Ba$_2$PdThO$_6$ [Fm$\bar{3}$m, cubic]
functional: HSE06 hybrid DFT
unit cell volume (Z = 4): 609.2 Å³

MgNbFe2 [Fm-3m]
functional: HSE06 hybrid DFT
volume of the unit cell: 257.1 Å³
number of atoms in the cell: 16

Li$_{17}$Sn$_2$Ge [R$\bar{3}$m, rhombohedral]
functional: r2SCAN meta-GGA
unit cell volume (hexagonal axes, Z = 3): 1076 Å³
volume per atom: 17.93 Å³

Zn2SnO4 [Cmmm]
functional: r2SCAN meta-GGA
unit cell volume (14 atoms): 163.7 Å³

ZrHf$_2$SiO$_8$ [Pm, monoclinic]
functional: r2SCAN meta-GGA
unit cell volume (Z = 1): 136.3 Å³

KErTe2 [R-3m]
functional: r2SCAN+rVV10
cell volume V (hexagonal axes): 411.0 Å³
number of atoms in the cell: 12
volume per atom: 34.25 Å³

Zr$_3$MnO [Pm$\bar{3}$m, cubic]
functional: PBEsol+U
remark: doubtful
cell volume V: 87.15 Å³
number of formula units Z: 1

LuHfSbO6 [P312]
functional: SevenNet-0 (machine-learned potential)
cell volume (9 atoms): 117.3 Å³

YAgSn [P6$_3$mc, hexagonal]
functional: r2SCAN meta-GGA
conventional cell volume (Z = 2): 142.8 Å³

MoSiC2 [R3m]
functional: PET-OMAD-S (machine-learned potential)
volume of the conventional unit cell (hexagonal axes, Z = 3): 137.1 Å³
volume per atom: 11.43 Å³

IrNiCuAl$_3$ [P4mm, tetragonal]
functional: optB88-vdW
volume of the conventional unit cell (6 atoms): 78.78 Å³

Th$_2$Pd [I4/mcm, tetragonal]
functional: r2SCAN meta-GGA
conventional cell volume: 319.6 Å³
number of atoms in the cell: 12
volume per atom: 26.63 Å³